We ran AMSET (on r²SCAN's bands) on Ba₃Al₂P₄ [C2/c, No. 15] (wavelength: 355, thickness: 2000, diameter: 50, bias: 3, gap: HSE06, bands: semilocal) and found that its photodiode electron mobility μn is 11.8 cm²/(V s) and its photodiode hole mobility μh is 29.2 cm²/(V s). When HgGaAsBr₂ [Fddd, No. 70] (wavelength: 355, thickness: 2000, diameter: 80, bias: 5, gap: HSE06, bands: semilocal) is calculated with AMSET (on r²SCAN's bands), the photodiode electron mobility μn is 85.4 cm²/(V s) and the photodiode hole mobility μh is 2.2 cm²/(V s).